Simulation summary

According to r2SCAN+U, monoclinic NiMn(AsO4)F in C2/c has a cell volume V (Z = 4) of 401.6 Å³ and a volume per atom of 12.55 Å³.
According to PET-MAD-S 1.6+D3(BJ) (machine-learned potential), orthorhombic AlB3As4 in Imm2 (remark: doubtful: it relaxed to a cell whose proportions differ from the given one's by over 8%) has a unit cell volume (Z = 2) of 322.4 Å³.
According to r2SCAN, orthorhombic Th3Mn2Co2Si4 in Immm has a volume of the conventional unit cell of 408.1 Å³ and a number of formula units Z of 2.
At the PBEsol level, cubic CoAl3 in Pm-3m shows a unit cell volume (Z = 1) of 53.28 Å³.
According to r2SCAN, Ag14Hg6TcSi7O28 in C2 has a unit cell volume of 1581 Å³ and a number of formula units Z of 2.
According to PET-OMat-S (machine-learned potential), TaPdHg2 in P4/mmm has a conventional cell volume of 75.72 Å³ and a number of atoms in the cell of 4.
At the r2SCAN level, orthorhombic Mn2Al in Fmmm shows a volume of the conventional unit cell of 135.5 Å³ and a number of formula units Z of 4.
At the PET-OMat-S (machine-learned potential) level, tetragonal YRh2GaSi in P4/nmm shows a cell volume of 172.5 Å³, a number of atoms in the cell of 10 and a volume per atom of 17.25 Å³.
According to r2SCAN, orthorhombic Nb2WTa2 in Fmm2 has a volume of the unit cell (Z = 4) of 350.8 Å³ and a volume per atom of 17.54 Å³.
According to r2SCAN, tetragonal Ti5Mn4Cu in P4/mmm has a cell volume V (Z = 1) of 133.2 Å³.
At the MS2 level, germanium (Ge) shows a volume of the conventional unit cell (8 atoms) of 182.7 Å³.
According to r2SCAN+rVV10, cubic Fr2NaAmBr6 in Fm-3m has a unit-cell volume of 1471 Å³ and a number of atoms in the cell of 40.